Al3CrHf3Ge2 in P-62m, no. 189; r2SCAN+SOC; m_orb(Cr) for M ∥ c -0.040 μ_B
Ga3Zn5Ba2 in P-4m2, no. 115; DFT (r2SCAN); electron occupation of the 4p subshell per gallium atom 2.7; occupied Ga 4p band centre relative to EF -2.62 eV
Ni8ScY3 in R3m, no. 160; DFT (r2SCAN); unscreened Drude ħω_p 2.85 eV; lowest plasmon excitation energy 10.72 eV; localised surface plasmon Q factor (−ε1/ε2) for 633 nm light 0.43; absorptance averaged over the solar spectrum in the opaque limit 36 %; light transmittance τv of a 10 nm layer 22 %; hyperbolic bandwidth 0.00 eV
orthorhombic PtGe2 (110)/monoclinic TaSe3 (001) interface; r2SCAN+rVV10; ideal work of separation 0.671 J/m2; shortest distance across the interface 2.51 Å; ΔΦ (PtGe2 relative to TaSe3) -1.05 eV